Compound; Symmetry; Functional; ΔEf [eV per atom]
RbYMnWO6; P21; r2SCAN+U; -2.7
La3Cu4P4; Immm; r2SCAN; -1.0
monoclinic antimony phosphate (SbPO₄); P2₁/m; r2SCAN+rVV10; -2.1
tetragonal ordered Ba₀.₅Ca₀.₅WO₄; I4̄; PBEsol; -2.7
rhombohedral AgPuF₆; R3̄; r2SCAN+U; -2.8
IrYF6; R-3; mBEEF; -2.9
rhombohedral Lu₆TaO₁₂; R3̄; PBEsol; -3.4
monoclinic KAgMgBr₄; P2₁/m; r2SCAN+rVV10; -1.4